Calculated properties

compound; symmetry; case; method; remark; result
tetragonal Pt2Ag4Zn; I4/mmm, tetragonal; -; r2SCAN; -; computed band gap 0.0 eV
monoclinic Li3PmY2S6; C2/m, monoclinic; -; r2SCAN; -; "mean Bader basin volume (Li) 4.0 Å³; mean Bader basin volume (Pm) 17.8 Å³; mean Bader basin volume (Y) 14.2 Å³; mean Bader basin volume (S) 32.1 Å³"
rhombohedral Pu2Rh3As; R-3m, rhombohedral; -; r2SCAN; -; net moment 0.0 μB/atom
rhombohedral Ce8C3O4N; R-3m, rhombohedral; -; r2SCAN; -; states at the Fermi level 0.69 per eV per atom
rhombohedral TlAgO2; R-3m, rhombohedral; -; HSE06; -; computed band gap 0.3 eV
hexagonal Mg (10-10)/rock-salt InTe (100) stack; -; -; r2SCAN+rVV10; -; "work of separation 1.00 J/m²; shortest distance across 2.76 Å; contact potential -0.758 eV"
tetragonal CaPtIn3; I4mm, tetragonal; -; r2SCAN; -; "permittivity at 633 nm (ε1) -2.8; permittivity at 633 nm (ε2) 16"
hexagonal Ba2PdAuP2; P-6m2, hexagonal; at 6 GPa; rev-vdW-DF2; without LO-TO splitting; top optical phonon 288 cm-1
monoclinic Ta2N3F; P21, monoclinic; -; r2SCAN; -; energy of formation -1.7 eV/atom
orthorhombic CsOsO3N; Pnma, orthorhombic; -; r2SCAN; has imaginary modes; static permittivity 5
TaMnCoAl; F-43m; at 300 K; r2SCAN; -; "cubic forces at classical thermal displacements percent of harmonic 9; four phonon percent of heat carrying phonons scattering 1; tunnelling percent of conductivity 0.00"
Lu6SeO12; R-3; -; r2SCAN; -; "energy above hull 0.0 meV/atom; cohesive energy 6.51 eV/atom; density 9.29 g/cm³"
Y4CTe; C2/c; -; r2SCAN; -; "mean Bader charge (Y) 1.06 e; mean Bader charge (C) -2.43 e; mean Bader charge (Te) -1.79 e"
LiAuS; Fddd; (111) surface, ending in half a plane of Au over Li; r2SCAN; -; computed gap at face 1.37 eV
rhombohedral Tl2Ti(IO3)6; R-3, rhombohedral; -; r2SCAN; -; "electronic permittivity 4.52; ionic permittivity 16.4; refractive index 2.13; birefringence 0.035; reflectance below the gap 0.130; electronic polarisability 56.0 Å³ per formula unit"
monoclinic Cu2Se; C2/m, monoclinic; -; r2SCAN+rVV10; -; "colour CIELAB (L*) 70; colour CIELAB (a*) 2; colour CIELAB (b*) 7; colour CIELAB (C*) 7"
tetragonal MgIn2SnAs4; I-42m, tetragonal; O_As defect, in the growth that favours it most; r2SCAN+rVV10 with HSE06 band edges; -; formation energy with Fermi level in mid gap 3.16 eV
cubic perovskite RbMgF3; Pm-3m; at 600 K; r2SCAN; -; "frequency below which heat is carried (50%) 96 cm-1; frequency below which heat is carried (90%) 295 cm-1"
monoclinic AgInO(SeO4); C2/c, monoclinic; valence-band holes; HSE06+SOC; -; "Seebeck coefficient at 300 K (doping 1e+18 per cm³) 647 μV/K; Seebeck coefficient at 300 K (doping 1e+19 per cm³) 449 μV/K; Seebeck coefficient at 300 K (doping 1e+20 per cm³) 255 μV/K; Seebeck coefficient at 300 K (doping 1e+21 per cm³) 87 μV/K"
Zr4N3; C2/m; -; r2SCAN; -; "colour CIELAB (L*) 75; colour CIELAB (a*) 1; colour CIELAB (b*) 6; colour CIELAB (C*) 7"
trigonal BiGaSeO6; P-31c, trigonal; at 300 K; r2SCAN; -; "lattice thermal conductivity (a) 5.4 W/(m K); lattice thermal conductivity (b) 5.4 W/(m K); lattice thermal conductivity (c) 4.3 W/(m K)"
cubic ScZrPdPt; F-43m, cubic; -; r2SCAN; -; "colour CIELAB (L*) 76; colour CIELAB (a*) 6; colour CIELAB (b*) 34; colour CIELAB (C*) 35"
rhombohedral NaGaO2; R-3m, rhombohedral; +2% biaxial strain in the (0001) plane; r2SCAN; -; "lowest optical phonon at the zone centre (negative if imaginary) 170.8 cm⁻¹; mean electronic relative permittivity 3.370; long-wavelength refractive index (mean over directions) 1.836; birefringence (extraordinary less ordinary index) -0.200"
NaNiUS3; Cmcm; -; r2SCAN; -; "mean Bader basin volume (Na) 9.9 Å³; mean Bader basin volume (Ni) 12.7 Å³; mean Bader basin volume (U) 18.8 Å³; mean Bader basin volume (S) 27.8 Å³"
orthorhombic Ti3PtP2; Pnma, orthorhombic; -; r2SCAN+rVV10; the magnetic order is undecided; "largest atomic moment 0.16 μB; magnetisation 0.00 T; size of the spin polarisation at Fermi level 0.00 %; lead of parallel spins over the best other order -2 meV per magnetic atom"
A15 Zr3Au(111) surface; -; -; r2SCAN+rVV10; -; surface energy 2.1 J/m2
tetragonal Sr2AgIn3Al4; P-4m2, tetragonal; -; r2SCAN; -; "interband ε2 (3 eV) 18; interband ε2 (5 eV) 4.4"
triclinic LiAg23S8F8; P1, triclinic; -; HSE06; -; computed least direct gap 1.63 eV
Rb2AgHoF6; I4/m; -; PBEsol; -; largest spin moment on one atom 3.830 μB
Na3YbF7; Cm; -; r2SCAN; -; "plasma frequency 0.25 eV; rms Fermi velocity 0.57 ×10⁵ m/s; resistivity times mean free path 458 ×10⁻¹⁶ Ω m²; lowest plasma frequency 0.17 eV; highest plasma frequency 0.33 eV; resistivity times mean free path along best axis 291 ×10⁻¹⁶ Ω m²"
monoclinic V(C4O4)F·2H2O; P21/c, monoclinic; -; r2SCAN+U+rVV10; -; "bulk over shear modulus 1.64; longitudinal sound speed 5.34 km/s; transverse sound speed 3.10 km/s; mean sound speed 3.44 km/s; Debye temperature 476 K; minimum lattice thermal conductivity 1.4 W/(m K)"
rock-salt ZrN; Fm-3m, cubic; +4.5% shear strain between [001] and [110]; optPBE-vdW; -; "density of states within about 0.2 eV of the Fermi level 0.338 states/eV per atom; mean Fermi velocity 9.736 10⁵ m/s; shear stress 4.860 GPa"